At the MACE-MPA-0 (machine-learned potential) level, CoPtNi₄ in C2/m, No. 12 shows a heat of formation of -0.04 eV per atom. At the DFT (PBEsol) level, BaCuSF in P4/nmm, No. 129 shows a heat of formation of -2.10 eV per atom. According to DFT-LDA, Zr₂SnPtS₈ in P3m1, No. 156 (remark: doubtful: it includes the strain energy of another functional's geometry) has a heat of formation of -1.10 eV per atom. According to r2SCAN meta-GGA, NiZr₂N₂ in I4/mmm, No. 139 has a heat of formation of -1.56 eV per atom. According to r2SCAN meta-GGA, ordered Mg₀.₈Zn₀.₂ in I4/m, No. 87 has a heat of formation of 0.01 eV per atom. At the r2SCAN+rVV10 level, Pb₅Sb₂S₈ in P3̄m1, No. 164 shows a heat of formation of -0.51 eV per atom. At the r2SCAN meta-GGA level, inverse perovskite Er₃InN shows a heat of formation of -1.40 eV per atom. At the r2SCAN+rVV10 level, Au₃F₈ in P2₁/c, No. 14 shows a heat of formation of -1.14 eV per atom.